Calculated properties

Formula & Symmetry & Case & expt. & Method & Remark & Result \\
\hline
Bi2Pt2O7 & Fd-3m & - & - & GW (G0W0 from r2SCAN) & - & calculated smallest valence-to-conduction band separation at the same k-point 2.11 eV; quasiparticle renormalization factor Z at the VBM 0.75; quasi-particle pole strength at the conduction band bottom 0.76; calculated band gap with SOC 1.69 eV; calculated minimum vertical band gap in the presence of SOC 1.81 eV \\
LaAlO$_3$ & Imma, orthorhombic & - & LaAlO3 (amorphous): band gap 5.6 eV & hybrid DFT (HSE06) & - & calculated energy band gap 5.25 eV \\
KAuO$_2$ & Pmmm, orthorhombic & n-type carriers & - & HSE06 with spin–orbit coupling & - & thermoelectric power at room temperature and a carrier density of 1e+18 cm⁻³ -552 μV/K; thermoelectric power at room temperature and a carrier density of 1e+19 cm⁻³ -355 μV/K; thermoelectric power at room temperature and a carrier density of 1e+20 cm⁻³ -171 μV/K; thermoelectric power at room temperature and a carrier density of 1e+21 cm⁻³ -55 μV/K \\
Mg$_2$CuAg$_5$ & Pbam, orthorhombic & - & - & DFT (r2SCAN) & - & formation energy per atom -0.08 eV atom⁻¹ \\
SrLaAgSe3 & C2/m & Hf substituting for La, 1 in 6 & - & hybrid DFT (HSE06) & - & calculated maximum gap around the Fermi energy 1.517 eV; calculated gap between the highest occupied and lowest unoccupied levels 0.000 eV \\
Ge(SeO$_3$)$_2$ & Pa-3, cubic & S$_\text{O}$, optimal growth conditions for forming the defect & - & r2SCAN with HSE06 band edges & further charges may be stable & formation energy at the VBM for charge state +3 -0.35 eV; formation energy at the VBM for charge state +2 0.67 eV; formation energy at the VBM for charge state +1 1.96 eV; formation energy at the VBM for charge state 0 3.29 eV; formation energy at the VBM for charge state -1 7.95 eV; formation energy at the VBM for charge state -2 12.78 eV \\
bcc chromium(111)/orthorhombic Ag2BaSnSe4(010) & - & - & - & r2SCAN+rVV10 & - & minimum interfacial distance 2.47 Å; interface dipole potential -0.57 eV \\
Co$_3$PtSi$_4$ & R3, rhombohedral & in the Co$_3$NiSi$_4$ lattice & - & DFT-PBEsol & - & resistivity ρ at 300 K 31.5 uOhm cm \\
Mg$_3$CdTe$_4$ & P-43m, cubic & Al$_\text{Mg}$ & - & r2SCAN+rVV10 with HSE06 band edges & - & unpaired-spin count for q = +1 0.00; unpaired-spin count for q = 0 1; unpaired-spin count for q = -1 0.00 \\
V$_2$WO$_8$ & Pmmn, orthorhombic & - & - & r2SCAN+rVV10 & without LO-TO splitting & highest phonon wavenumber at q = 0 (without LO–TO splitting) 1003 cm⁻¹ \\
NaRuBi$_2$O$_6$ & P2$_1$/c, monoclinic & (0 0 1) surface plane, 8.0 Å thin film & - & HISS & not the ground state & calculated energy band gap 2.52 eV \\
KPt2S3 & R-3m & at 600 K & - & DFT (r2SCAN) & - & lattice thermal conductivity 1.6 W m⁻¹ K⁻¹; κ$_L$ (isotopically pure) 1.6 W m⁻¹ K⁻¹; κ$_{ph}$ with boundary scattering for 100 nm grains 1.3 W m⁻¹ K⁻¹; lattice thermal diffusivity 0.94 mm²/s; volumetric heat capacity at constant volume 1.74 MJ/(m³ K); anharmonic phonon linewidth as a percentage of phonon frequency (weighted by heat capacity) 3.0 \\
BiSbTe2 & P3m1 & - & - & r2SCAN+rVV10 & - & color coordinate L* 84; a* coordinate in CIELAB color space -1; b* -1; chroma C* 1 \\
Ge$_{16}$Sb$_{12}$Ga$_{11}$Se$_{61}$ glass & - & - & - & r2SCAN+D3 & a learned potential made the glass & formation energy -0.299 eV atom⁻¹ \\
CsGeO$_6$Cl & P312, trigonal & uniaxially strained by +1.6% along [11-20] & - & DFT (LDA) & - & conduction-band effective mass 0.66 m_0 \\
nickel(111) on a vanadium carbide (001) substrate & - & - & - & r2SCAN+rVV10 & - & interface separation energy 3.40 J/m2; W$_{ad}$ (capped at 2γ_metal) 3.40 J/m2; Young's contact angle 68 °; separation between the metal and substrate slabs 1.72 Å \\
B2 YMg & Pm-3m & - & - & DFT (r2SCAN) & - & free-carrier plasma frequency 4.2 eV; rms Fermi velocity 0.39 ×10⁶ m/s; density of states at the Fermi level for both spins 1.23 per eV per atom; electron-phonon interaction constant λ$_{el}$-ph 0.38; electron–phonon transport coupling constant λ$_{tr}$ 0.47; median phonon energy weighted by α_tr²F(ω)/ω 12 meV \\
Cd$_6$S$_5$Se & P1, triclinic & - & - & hybrid DFT (HSE06) & - & calculated maximum gap around the Fermi energy 1.972 eV; calculated gap between the highest occupied and lowest unoccupied levels 1.972 eV \\
In2Al4As3Sb3 & P3m1 & - & - & DFT (LDA) & - & mean atomic volume 27.3 Å³/atom \\
Ge$_3$O$_4$ & P4$_2$/mbc, tetragonal & T = 300 K & - & DFT (r2SCAN) & - & lattice thermal conductivity 9.6 W m⁻¹ K⁻¹; κ$_L$ (isotopically pure) 9.8 W m⁻¹ K⁻¹; κ$_{ph}$ with boundary scattering for 100 nm grains 5.3 W m⁻¹ K⁻¹; lattice thermal diffusivity 3.9 mm²/s; volumetric heat capacity at constant volume 2.46 MJ/(m³ K); anharmonic phonon linewidth as a percentage of phonon frequency (weighted by heat capacity) 1.9 \\
Fe$_7$Co & Im-3m, cubic & - & - & DFT (r2SCAN) & - & real part of the dielectric function at 633 nm -0.76; optical dielectric constant (imaginary part, 633 nm) 18 \\
Ba(PF$_6$)F & P-1, triclinic & - & - & DFT (r2SCAN) & - & hole effective mass along the a axis 1.2 m_0 \\
MgBeTe$_2$ & I-42d, tetragonal & T = 300 K & - & r2SCAN+rVV10 & - & median phonon mean free path for heat conduction 93 nm; median group speed of heat-conducting phonon modes 2.0 km/s; κ-weighted median phonon relaxation time 47 ps \\
Ba$_3$Al$_3$Ge$_2$SbO$_{14}$ & P321, trigonal & - & - & r2SCAN-L & - & conduction-band effective mass 0.45 m_0 \\
Ca2Ni7ZnAs3 & I-4m2 & - & - & DFT (r2SCAN) & - & total magnetic moment per atom 0.04 μ_B/atom \\
In$_3$Pt/a-Al$_2$O$_3$ interface & - & - & - & DFT (r2SCAN) & a learned potential made the glass & work function Φ of the detached electrode 3.98 eV; ideal work of separation with unrelaxed surfaces 0.477 J/m2 \\
In$_2$GeSe & I-42d, tetragonal & T = 300 K & - & r2SCAN+rVV10 & - & third-order force as a percentage of the second-order force for classical thermal displacements 20; percentage contribution of four-phonon processes to the scattering of heat-carrying phonons 18; percentage contribution of tunneling to thermal conductivity 2 \\
KGaH$_3$BP$_2$O$_{10}$ & C2/c, monoclinic & - & - & DFT (r2SCAN) & - & 1s orbital population per H atom (occupied states) 0.4; barycentre of the filled part of the H 1s band referenced to the valence band edge E$_v$ -6.83 eV; 2p orbital population per B atom (occupied states) 1.1; barycentre of the filled part of the B 2p band referenced to the valence band edge E$_v$ -6.40 eV; 3p orbital population per P atom (occupied states) 1.1; barycentre of the filled part of the P 3p band referenced to the valence band edge E$_v$ -5.10 eV \\
PrBO$_3$ & Pnma, orthorhombic & T = 300 K & - & DFT (r2SCAN) & - & median phonon mean free path for heat conduction 19 nm; median group speed of heat-conducting phonon modes 3.0 km/s; κ-weighted median phonon relaxation time 5.8 ps \\
L12 AuCu$_3$ & Pm-3m, cubic & Ti$_\text{Au}$, 1/8 substitution & - & hybrid DFT (HSE06) & doubtful: it includes the strain energy of another functional's geometry & substitution energy E$_{sub}$ 0.76 eV \\
Ti$_{12}$Zn$_3$Sb & Pmmm, orthorhombic & - & - & DFT (r2SCAN) & - & average Ti Bader charge 0.57 e; average Zn Bader charge -1.66 e; average Sb Bader charge -1.82 e \\
cubic yttrium dodecaboride (110)/rhombohedral alumina(01-12) junction, coincidence cell 4 & - & - & - & r2SCAN+rVV10 & - & minimum interfacial distance 1.47 Å; interface dipole potential 2.50 eV \\